Calculated properties

Formula & Method & Remark & Gate threshold voltage shift [V] & Extra thickness [angstrom] & Formation energy per cation from the crystalline oxide [eV] \\
\hline
amorphous SiO$_{2}$/predominantly crystalline HfO$_{2}$ with an oxide layer of 75% beryllium and 25% yttrium & r²SCAN & a learned potential made the glass & -0.084 & 1.469 & 0.329 \\
amorphous SiO$_{2}$/largely crystalline HfO$_{2}$ carrying 10.9×10¹⁴ cations/cm² of Ga oxide as a layer & r²SCAN & a learned potential made the glass; this method failed its lab check & 0.132 & 3.074 & 0.327 \\